compound; space group; functional; result
Sb₂SeTe₂; C2/m; PBE+D3(BJ); "conventional cell volume 583.7 Å³; number of formula units Z 4"
ThAl₄C₄; I4/m; PET-OMat-S (machine-learned potential); "unit cell volume (Z = 2) 228.1 Å³; volume per atom 12.67 Å³"
Ta₅VNi₂; P4̄m2; SOGGA; "conventional cell volume 122.7 Å³; number of atoms in the cell 8"
SrCuThSe₄; P2₁/m; r2SCAN+rVV10; conventional cell volume (14 atoms) 346.2 Å³
Hf4TiN5; R-3m; r²SCAN; unit cell volume (hexagonal axes, 30 atoms) 335.7 Å³
CsBeF₃; Pnma; r2SCAN+rVV10; "conventional cell volume 351.4 Å³; number of atoms in the cell 20"
YLuAu6; Pmm2; WC; "volume of the unit cell 152.3 Å³; number of formula units Z 1"
Ba₂Mn₅Ge₃O₁₈; P6̄; PBE+U; "volume of the conventional unit cell 418.9 Å³; number of atoms in the cell 28"
Tl₂Ni₂TeO₆; C2/m; r2SCAN+U; volume of the conventional unit cell (22 atoms) 317.7 Å³
PdCrTe₂; P3̄m1; r²SCAN; "cell volume V 88.24 Å³; number of atoms in the cell 4"
In; R-3m; PBEsol; cell volume V (hexagonal axes, 3 atoms) 78.35 Å³
MoF₃; R3̄c; HSE06; "unit-cell volume (hexagonal axes, 24 atoms) 377.5 Å³; volume per atom 15.73 Å³"
AlIn₂Ga₃As₂Sb₄; C222; HSE06; "cell volume V 553.5 Å³; number of formula units Z 2"
NH₆AsO₄; I4̄2d; r2SCAN0; "unit-cell volume (48 atoms) 444.0 Å³; volume per atom 9.250 Å³"
GeSiO₄; Cmmm; PBE; "cell volume (12 atoms) 106.2 Å³; volume per atom 8.854 Å³"
Mn₃GaN; Pm3̄m; MACE-MPA-0 (machine-learned potential); unit cell volume (Z = 1) 55.01 Å³
Mg2InO4; P21/m; r²SCAN; unit cell volume (Z = 8) 651.8 Å³
BaUO4; R-3m; r²SCAN; unit cell volume (hexagonal axes, Z = 3) 269.5 Å³
YIrGe; P4/nmm; r²SCAN; "cell volume 117.5 Å³; number of atoms in the cell 6"
Sr4Zn; Pm-3m; PET-OMat-S (machine-learned potential); "unit-cell volume 246.4 Å³; number of atoms in the cell 5; volume per atom 49.28 Å³"
KZn₂PS; I4mm; r²SCAN; unit cell volume (Z = 2) 217.5 Å³
In₃As₂Sb; I4̄m2; LDA; "unit cell volume 349.6 Å³; number of formula units Z 2"
CdHgSe₂; I4̄2d; Stillinger-Weber (force field); "volume of the unit cell 446.6 Å³; number of formula units Z 4; volume per atom 27.92 Å³"
Rb2PtC2; P-3m1; PBE; unit-cell volume (Z = 1) 135.9 Å³